{"compound": "Cs2AgScCl6", "space_group": "Fm-3m", "method": "r2SCAN meta-GGA", "density ρ [g/cm³]": 3.65, "ΔE vs. competing phases [meV/atom]": -18, "cohesive energy per atom [eV/atom]": 3.71}
{"compound": "V2CoB6", "space_group": "P6/mmm, no. 191", "method": "GGA-PBE", "density ρ [g/cm³]": 5.37, "ΔE vs. competing phases [meV/atom]": 141, "cohesive energy per atom [eV/atom]": 6.37, "D(EF) [per eV per atom]": 0.61}
{"compound": "pyrite-type PtP2", "space_group": "Pa-3, no. 205", "measured": "density = 9.01 g/cm³ (298 K)", "method": "r2SCAN meta-GGA", "density ρ [g/cm³]": 9.10, "ΔE vs. competing phases [meV/atom]": -352, "cohesive energy per atom [eV/atom]": 4.94}
{"compound": "Cs2SnGeBr6", "space_group": "R3m, no. 160", "method": "r²SCAN+rVV10", "density ρ [g/cm³]": 4.30, "ΔE vs. competing phases [meV/atom]": 19, "cohesive energy per atom [eV/atom]": 3.09}
{"compound": "KAuO2", "space_group": "P4/mbm", "measured": "KAuO2 (Pmmm): density = 7.06 g/cm³ (X-ray powder diffraction)", "method": "r2SCAN meta-GGA", "density ρ [g/cm³]": 6.92, "ΔE vs. competing phases [meV/atom]": 51, "cohesive energy per atom [eV/atom]": 3.35}
{"compound": "Be2BC", "space_group": "P-3m1, no. 164", "system": "spin-restricted", "method": "GGA-PBE", "density ρ [g/cm³]": 2.58, "cohesive energy per atom [eV/atom]": 5.32, "D(EF) [per eV per atom]": 0.01}
{"compound": "NbRuB", "space_group": "P-62m, no. 189", "method": "r2SCAN meta-GGA", "density ρ [g/cm³]": 9.27, "cohesive energy per atom [eV/atom]": 6.89, "D(EF) [per eV per atom]": 0.552}
{"compound": "BrF3", "space_group": "P212121", "method": "r²SCAN+D4", "density ρ [g/cm³]": 3.38}
{"compound": "NbNi7Te3", "space_group": "Cmcm", "method": "r²SCAN+rVV10", "density ρ [g/cm³]": 8.04, "ΔE vs. competing phases [meV/atom]": 45, "cohesive energy per atom [eV/atom]": 4.61, "D(EF) [per eV per atom]": 0.57}
{"compound": "TlPF6", "space_group": "Pa-3, no. 205", "measured": "TlPF6 (cubic, Fm-3m): density = 4.6 g/cm³", "method": "r2SCAN meta-GGA", "density ρ [g/cm³]": 4.88, "ΔE vs. competing phases [meV/atom]": -141, "cohesive energy per atom [eV/atom]": 4.05}
{"compound": "Ba2PbGeO6", "space_group": "Fm-3m, no. 225", "system": "spin-restricted", "method": "GGA-PBE", "density ρ [g/cm³]": 7.55, "cohesive energy per atom [eV/atom]": 4.79, "D(EF) [per eV per atom]": 0.16}
{"compound": "BaMgSi", "space_group": "Pnma", "measured": "BaMgSi (anti-PbFCl type, P4/nmm): density = 3.76 g/cm³ (from cell volume, X-ray)", "method": "r²SCAN+rVV10", "density ρ [g/cm³]": 3.83, "ΔE vs. competing phases [meV/atom]": 49, "cohesive energy per atom [eV/atom]": 3.40}
{"compound": "Na4Zn3Ni9O16", "space_group": "P-1, no. 2", "method": "r2SCAN meta-GGA", "density ρ [g/cm³]": 5.90, "ΔE vs. competing phases [meV/atom]": 33, "cohesive energy per atom [eV/atom]": 4.34}
{"compound": "Li13Co6RuO20", "space_group": "Cm, no. 8", "method": "r²SCAN+U", "density ρ [g/cm³]": 4.41, "ΔE vs. competing phases [meV/atom]": 43}
{"compound": "IrTcCl6", "space_group": "P-31m, no. 162", "method": "r²SCAN+rVV10", "density ρ [g/cm³]": 4.43, "ΔE vs. competing phases [meV/atom]": 101, "cohesive energy per atom [eV/atom]": 3.57}
{"compound": "MnNbI6", "space_group": "R3", "method": "r²SCAN+U+rVV10", "density ρ [g/cm³]": 5.14, "ΔE vs. competing phases [meV/atom]": 25, "D(EF) [per eV per atom]": 0.15}
{"compound": "Ba2MgH6", "space_group": "P-3m1", "method": "r2SCAN meta-GGA", "density ρ [g/cm³]": 3.99, "ΔE vs. competing phases [meV/atom]": -23, "cohesive energy per atom [eV/atom]": 2.77}
{"compound": "Ca3Mn4Si4", "space_group": "I4/mmm, no. 139", "method": "r2SCAN meta-GGA", "density ρ [g/cm³]": 3.54, "ΔE vs. competing phases [meV/atom]": 5, "cohesive energy per atom [eV/atom]": 3.94, "D(EF) [per eV per atom]": 0.18}
{"compound": "Cs2TlYCl6", "space_group": "Fm-3m, no. 225", "method": "r²SCAN+rVV10", "density ρ [g/cm³]": 3.61, "ΔE vs. competing phases [meV/atom]": 36, "cohesive energy per atom [eV/atom]": 3.91}
{"compound": "CsTlSn2Te6", "space_group": "P1, no. 1", "method": "r2SCAN meta-GGA", "density ρ [g/cm³]": 4.99, "cohesive energy per atom [eV/atom]": 2.67}
{"compound": "MnPd2F6", "space_group": "R3, no. 146", "method": "r²SCAN+U", "density ρ [g/cm³]": 4.74, "ΔE vs. competing phases [meV/atom]": 82}
{"compound": "ScPS", "space_group": "P4/nmm", "method": "r2SCAN meta-GGA", "density ρ [g/cm³]": 3.59, "ΔE vs. competing phases [meV/atom]": 45, "cohesive energy per atom [eV/atom]": 5.01, "D(EF) [per eV per atom]": 0.09}
{"compound": "RbBaLuF6", "space_group": "P-6", "method": "GGA-PBEsol", "density ρ [g/cm³]": 6.29}
{"compound": "MgSbO(BO3)", "space_group": "Pnma", "method": "HSE06 hybrid DFT", "density ρ [g/cm³]": 3.98}
{"compound": "Ba2GaAs2I", "space_group": "P-4m2", "method": "r2SCAN meta-GGA", "density ρ [g/cm³]": 5.06, "ΔE vs. competing phases [meV/atom]": 106, "cohesive energy per atom [eV/atom]": 3.54}
{"compound": "NaFeAsO4", "space_group": "P1, no. 1", "method": "r²SCAN+U", "density ρ [g/cm³]": 3.70}
{"compound": "Li2SiF6", "space_group": "P21212, no. 18", "measured": "Li2SiF6 (trigonal, P321): density = 2.914 g/cm³ (X-ray density)", "method": "GGA-PBE", "density ρ [g/cm³]": 2.78, "ΔE vs. competing phases [meV/atom]": -53, "cohesive energy per atom [eV/atom]": 4.75}
{"compound": "NaMnF4", "space_group": "P21/c, no. 14", "method": "r2SCAN meta-GGA", "density ρ [g/cm³]": 3.55, "cohesive energy per atom [eV/atom]": 4.26}
{"compound": "U4BeSi3", "space_group": "Cmc21, no. 36", "method": "r2SCAN meta-GGA", "density ρ [g/cm³]": 11.97, "cohesive energy per atom [eV/atom]": 5.23, "D(EF) [per eV per atom]": 1.07}
{"compound": "NaZnP", "space_group": "P4/nmm, no. 129", "method": "GGA-PBE", "density ρ [g/cm³]": 3.46, "ΔE vs. competing phases [meV/atom]": 21, "cohesive energy per atom [eV/atom]": 2.31}
{"compound": "KBH3", "space_group": "R-3m, no. 166", "method": "r2SCAN meta-GGA", "density ρ [g/cm³]": 1.42, "ΔE vs. competing phases [meV/atom]": 6, "cohesive energy per atom [eV/atom]": 3.23}
{"compound": "AgCdAs", "space_group": "Pnma, no. 62", "method": "r2SCAN meta-GGA", "density ρ [g/cm³]": 7.88, "ΔE vs. competing phases [meV/atom]": 88, "cohesive energy per atom [eV/atom]": 2.29, "D(EF) [per eV per atom]": 0.04}